DFT results

When Sb substituting for Pb (site 2 of 3) in Pb4Se3Te in Imm2 (1 in 16) is calculated with MS1 (remark: doubtful: it includes the strain energy of another functional's geometry), the substitution energy is 1.19 eV. We ran r²SCAN on the (010) surface of NiRu3Al4 in Pmmm (ending in Ru2Al2 over NiRuAl2) and found that its work function is 4.81 eV. We ran r²SCAN on AlPt$_{5}$Sn in P4/mmm and found that its volume is 16.7 Å³ per atom. We ran r²SCAN+rVV10 on AuCrSnTe$_{5}$ in Pm and found that its density is 7.21 g/cm³, its energy above competing phases is 19 meV/atom, its cohesive energy is 3.18 eV/atom and its states at Fermi level is 0.16 per eV per atom. When Ba$_{2}$BiSn$_{6}$ in P$\bar{3}$m1 is calculated with r²SCAN, the electrons per atom (filled shells, Ba 5p) is 6.0, the band centre from the Fermi level (filled shells, Ba 5p) is -14.33 eV, the electrons per atom (filled shells, Sn 5s) is 1.6, the band centre from the Fermi level (filled shells, Sn 5s) is -7.07 eV, the electrons per atom (filled shells, Sn 5p) is 2.8 and the band centre from the Fermi level (filled shells, Sn 5p) is -2.76 eV. When SnTe in P6$_{3}$/mmc (starting prototype: NiAs) is calculated with OFR2, the reflectance at 589 nm is 64.17 %, the refractive index at 589 nm is 4.922, the extinction coefficient at 589 nm is 4.459, the refractive index at 193 nm is 0.525 and the extinction coefficient at 193 nm is 1.924. In experiments on SnTe (Fm-3m), the refractive index is 6.5. We ran r²SCAN on Y3Au5 in P-62m and found that its interband ε2 (0.5 eV) is 118, its interband ε2 (0.75 eV) is 51, its interband ε2 (1 eV) is 42, its interband ε2 (1.25 eV) is 24, its interband ε2 (1.5 eV) is 14 and its interband ε2 (2 eV) is 8.8. We ran r²SCAN on AlAu$_{4}$Cu in Cmmm and found that its resistivity times mean free path along worst axis is 11.8 ×10⁻¹⁶ Ω m². We ran r²SCAN+U on Ba$_{4}$CaO$_{12}$U$_{3}$ in C2/m and found that its mean electron mass is 4.20 electron masses. When a Br interstitial (Br$_\text{i}$) in trigonal Bi$_{2}$Br$_{9}$Cs$_{3}$ is calculated with r²SCAN+rVV10 with HSE06 band edges, the zero phonon line (electron capture at charge 0) is 1.84 eV, the relaxation energy (electron capture at charge 0) is 1.33 eV, the mean phonon energy (electron capture at charge 0) is 19 meV and the classical barrier to nonradiative capture (electron capture at charge 0) is 0.05 eV. We ran r²SCAN+rVV10 on C12H9Cl3N2Sn in P-1 and found that its mean electron mass is 13.00 electron masses. When Bi$_{4}$S$_{2}$SeTe$_{3}$ in Imm2 is calculated with HSE06, the density of states within about 0.2 eV of the Fermi level is 0.296 states/eV per atom. When AgGe$_{4}$Ir$_{3}$La$_{2}$ in P$\bar{4}$m2 is calculated with r²SCAN, the mean Bader basin volume (La) is 20.8 Å³, the mean Bader basin volume (Ir) is 23.1 Å³, the mean Bader basin volume (Ag) is 18.4 Å³ and the mean Bader basin volume (Ge) is 15.9 Å³. When Mn$_{7}$O$_{18}$Ti$_{2}$ in C2/m is calculated with PBEsol+U, of the electrons alone, at long wavelengths, the refractive index is 2.973 and the birefringence is 0.564. When kappa-phase FeHf$_{9}$W$_{4}$ is calculated with r²SCAN, the states at the Fermi level is 0.93 per eV per atom. We ran r²SCAN+U on CaNiF4 in C2/c and found that its mean Bader charge (Ca) is 1.69 e, its mean Bader charge (Ni) is 1.50 e and its mean Bader charge (F) is -0.80 e. We ran r²SCAN on PtSc$_{2}$Sn in P2$_{1}$/m and found that its elastic constant (C44) is 63.9 GPa, its elastic constant (C55) is 41.8 GPa, its elastic constant (C66) is 76.4 GPa, its elastic constant (C15) is 23.0 GPa, its elastic constant (C25) is 0.0 GPa and its elastic constant (C35) is -3.6 GPa. When Ta substituting for Hf (site 3 of 3) in Hf5Ti2C7 in P-1 (1 in 10) is calculated with r²SCAN, the density of states within about 0.4 eV of the Fermi level is 0.144 states/eV per atom. We ran r²SCAN+U on Ba3Cr2NpO9 in P-3m1 and found that its electron mass (in the ab plane) is 21 m_e. When Li4FeTeO6 in C2 is calculated with r²SCAN+U shifted to the HSE06 gap, the computed onset above band gap is 0.64 eV, the onset of direct absorption at 10 per μm is 5.45 eV, the direct absorption at 589 nm is 0.00 per μm and the efficiency of an ideal solar cell 0.5 μm thick by direct absorption is 3.0 %. We ran r²SCAN with HSE06 band edges on a vacancy on the O sublattice (V$_\text{O}$) in GaLaO$_{4}$Sr in I4mm (on the 4b lattice site at 0, 0.5, 0.15) (remark: further charges may be stable) and found that its zero phonon line (hole capture at charge +1) is 3.16 eV, its mean phonon energy (hole capture at charge +1) is 50 meV and its emission peak if radiative (hole capture at charge +1) is 2.09 eV. We ran r²SCAN on Ge$_{2}$Ir$_{4}$La in P4$_{2}$/mnm and found that its field gradient Vzz (La) is -7.43 ×10²¹ V/m², its field gradient's asymmetry (La) is 0.10, its quadrupole coupling size (La) is 37.0 MHz, its highest NQR line (La) is 7.92 MHz, its field gradient Vzz (Ge) is 5.05 ×10²¹ V/m² and its field gradient's asymmetry (Ge) is 0.05. We ran Boltzmann equation in r²SCAN+U on Co$_{3}$Mg$_{2}$O$_{8}$ in P$\bar{1}$ (remark: without scattering by spins) and found that its ratio of the lattice thermal conductivity in r2SCAN+U at 300 K in the best direction to that in the worst is 1.74, its lattice thermal conductivity in r2SCAN+U at 300 K in the worst direction is 12.78 W/(m K) and its mean lattice thermal conductivity at 300 K by the Boltzmann equation in r2SCAN+U is 19.03 W/(m K). We ran r²SCAN+rVV10 on a film of tetragonal Ba$_{2}$OTe(001) on trigonal SiO$_{2}$(01$\bar{1}$1) and found that its shortest distance across is 2.49 Å.